{"formula": "vanadium ditelluride/monolayer zirconium disulfide contact", "xc": "r²SCAN+rVV10 with HSE06 band edges", "remark": "this method failed a lab check: a barrier's change between two contacts, against spectra", "n-SBH [eV]": 0.281, "p-SBH [eV]": 1.705}
{"formula": "Fm-3m Cu(111) on F-43m BeSe(111)A, fit 3", "xc": "r²SCAN+rVV10 with HSE06 band edges", "remark": "this method failed a lab check: a barrier's change between two metals on one substrate", "n-SBH [eV]": 1.60, "p-SBH [eV]": 1.73}
{"formula": "Pm-3m MgPd(110) on P21/c As2Se3(010)", "xc": "r²SCAN+rVV10 with HSE06 band edges", "remark": "this method failed a lab check: a barrier's change between two metals on one substrate", "n-SBH [eV]": 1.19, "p-SBH [eV]": 0.771}
{"formula": "Fm-3m triiron aluminide (110)/Pa-3 magnesium ditelluride (110) interface", "xc": "r²SCAN+rVV10 with HSE06 band edges", "remark": "this method failed a lab check: a barrier's change between two metals on one substrate", "n-SBH [eV]": 0.69, "p-SBH [eV]": 1.05}
{"formula": "lithium fluoride (110) (rock salt type)/cobalt(0001) interface", "xc": "r²SCAN+rVV10 with HSE06 band edges", "n-SBH [eV]": 6.04}
{"formula": "aluminum nitride (0001) contacted by MoAl5", "xc": "r²SCAN with HSE06 band edges", "remark": "this method failed its lab check", "n-SBH [eV]": 2.40, "p-SBH [eV]": 3.21}
{"formula": "Mo in place of Co at the interface of CoSi2(001) on Si(001), sevenfold", "case": "1.69×10¹⁴ per cm²", "xc": "r2SCAN meta-GGA", "remark": "another sort of site lies lower; a lone dopant may differ; an idealized interface; this method failed its lab check", "electron barrier height [eV]": 0.40, "SBH for holes [eV]": 0.37}
{"formula": "P42/mnm molybdenum dioxide (100)/C2/m yttrium disilicate (110) interface", "xc": "r²SCAN+rVV10 with HSE06 band edges", "remark": "this method failed a lab check: a barrier's change between two metals on one substrate", "n-SBH [eV]": 2.89, "p-SBH [eV]": 3.73}
{"formula": "Im-3m tungsten(110)/F-43m aluminum arsenide (110) interface", "xc": "r²SCAN+rVV10 with HSE06 band edges", "remark": "this method failed a lab check: a barrier's change between two metals on one substrate", "n-SBH [eV]": 0.539, "p-SBH [eV]": 1.44}
{"formula": "Cl_i at the Er3Si5(11-21)/Si(001) interface", "case": "1.69×10¹⁴ cm⁻²", "xc": "r2SCAN meta-GGA", "remark": "another sort of site lies lower; a nearly equal site gives another shift; a lone dopant may differ; an idealized interface; this method failed its lab check", "electron barrier height [eV]": 0.18, "SBH for holes [eV]": 0.60}
{"formula": "Pm-3m SrHg(110)/I4/mmm Ba2ZnN2(001) interface", "xc": "r²SCAN+rVV10 with HSE06 band edges", "remark": "this method failed a lab check: a barrier's change between two metals on one substrate", "n-SBH [eV]": 0.121, "p-SBH [eV]": 1.06}
{"formula": "N-terminated diamond(110) contacted by Ru2Si", "xc": "r²SCAN with HSE06 band edges", "remark": "this method failed its lab check", "n-SBH [eV]": 2.43, "p-SBH [eV]": 2.86}
{"formula": "zinc oxide (0001) contacted by Ti2Pd3", "xc": "r²SCAN with HSE06 band edges", "remark": "this method failed its lab check", "n-SBH [eV]": -0.32, "p-SBH [eV]": 2.82}
{"formula": "monolayer WSSe (Se side down) on Sn(101)", "xc": "r²SCAN+rVV10 with HSE06 band edges", "remark": "this method failed a lab check: a barrier's change between two contacts, against spectra", "n-SBH [eV]": 1.105, "p-SBH [eV]": 0.825}
{"formula": "Cmce gallium(111)/P21/c arsenic triselenide (010) interface", "xc": "r²SCAN+rVV10 with HSE06 band edges", "remark": "this method failed a lab check: a barrier's change between two metals on one substrate", "n-SBH [eV]": 1.24, "p-SBH [eV]": 0.73}
{"formula": "cadmium sulfide (0001) contacted by yttrium", "xc": "r²SCAN with HSE06 band edges", "remark": "this method failed a lab check: a barrier's change between two contacts on one III–V crystal; this method failed a lab check: a barrier's change between two nitrides or other such compounds on Si or Ge", "n-SBH [eV]": -0.35, "p-SBH [eV]": 2.51}
{"formula": "Fm-3m rhodium(100)/Fm-3m strontium oxide (100) interface", "xc": "r²SCAN+rVV10 with HSE06 band edges", "remark": "this method failed a lab check: a barrier's change between two metals on one substrate", "n-SBH [eV]": 1.64, "p-SBH [eV]": 3.13}
{"formula": "zinc oxide (0001) contacted by Ti3Ga", "xc": "r²SCAN with HSE06 band edges", "remark": "this method failed its lab check", "n-SBH [eV]": -0.82, "p-SBH [eV]": 3.32}
{"formula": "C2/m CuAl(11-2) on F-43m AlSb(110)", "xc": "r²SCAN+rVV10 with HSE06 band edges", "remark": "this method failed a lab check: a barrier's change between two metals on one substrate", "n-SBH [eV]": 0.97, "p-SBH [eV]": 0.59}
{"formula": "P63/mmc Dy(0001) on I41/amd HfSiO4(100)", "xc": "r²SCAN+rVV10 with HSE06 band edges", "remark": "this method failed a lab check: a barrier's change between two metals on one substrate; 4f levels left out", "n-SBH [eV]": 1.59, "p-SBH [eV]": 5.70}
{"formula": "lanthanum oxyorthosilicate (−101) (X1 oxyorthosilicate type)/silver(001) interface", "xc": "r²SCAN+rVV10 with HSE06 band edges", "n-SBH [eV]": 2.61}
{"formula": "ZrOs on AlN(0001)", "xc": "r²SCAN with HSE06 band edges", "remark": "this method failed its lab check", "n-SBH [eV]": 2.40, "p-SBH [eV]": 3.20}
{"formula": "Pm-3n Nb3Au(110)/C2/c strontium dialuminate (001) interface", "xc": "r²SCAN+rVV10 with HSE06 band edges", "remark": "this method failed a lab check: a barrier's change between two metals on one substrate", "n-SBH [eV]": 1.51, "p-SBH [eV]": 4.08}
{"formula": "Mg on BeTe(110)", "xc": "r²SCAN with HSE06 band edges", "remark": "this method failed a lab check: a barrier's change between two contacts on one III–V crystal; this method failed a lab check: a barrier's change between two nitrides or other such compounds on Si or Ge", "n-SBH [eV]": 1.20, "p-SBH [eV]": 1.21}